DFT results

formula & symmetry & theory & remark & total magnetic moment per formula unit [μB] \\
\hline
Na2PaSb2Se6 & C2/m & r2SCAN+rVV10 & - & 1.00 \\
CaPdAl$_{2}$ & #63 & r2SCAN & - & 0.00 \\
LiCaCuSiS$_{4}$ & #82 & r2SCAN & - & 0.00 \\
MnPdPtCu & #216 & r2SCAN & - & 0.00 \\
Hf$_{4}$NiP$_{2}$Te$_{2}$ & #164 & r2SCAN+rVV10 & - & 0.00 \\
ScRhNi$_{2}$ & #123 & HSE06 & doubtful: it relaxed to a cell whose proportions differ from the given one's by over 8% & 1.34 \\
FeRhPdNi & #47 & PBEsol & - & 4.88 \\
V2O5 & Cmcm & r2SCAN+rVV10 & - & 0.00 \\